First-principles data

formula  space group  theory  result
monoclinic (C₂H₁₀N₂)Br₂  C2/m  r2SCAN+rVV10  electron density-of-states effective mass 1.0 m0; N_c at 300 K 2.7e+19 per cm³; energy separation between the two lowest conduction bands 0.39 eV; hole effective mass m_p* 5.6 m0; density of states effective mass of holes 10 m0; hole effective density of states (Nv) at 300 K 8.4e+20 per cm³
trigonal Rb₂PbF₆  P3̄m1  r²SCAN  electron density-of-states effective mass 1.0 m0; N_c at 300 K 2.5e+19 per cm³; hole effective mass m_p* 9.9 m0; density of states effective mass of holes 24 m0; hole effective density of states (Nv) at 300 K 3e+21 per cm³; splitting of the top two valence bands 0.00 eV
triclinic C₁₇H₁₄S  P1̄  r2SCAN+rVV10  electron density-of-states effective mass 3.6 m0; N_c at 300 K 1.7e+20 per cm³; energy separation between the two lowest conduction bands 0.01 eV; hole effective mass m_p* 3.0 m0; density of states effective mass of holes 3.0 m0; hole effective density of states (Nv) at 300 K 1.3e+20 per cm³
orthorhombic CsCd₂Cl₅  Cmcm  r2SCAN+rVV10  electron density-of-states effective mass 0.47 m0; N_c at 300 K 8.1e+18 per cm³; energy separation between the two lowest conduction bands 0.60 eV; hole effective mass m_p* 1.5 m0; density of states effective mass of holes 3.6 m0; hole effective density of states (Nv) at 300 K 1.7e+20 per cm³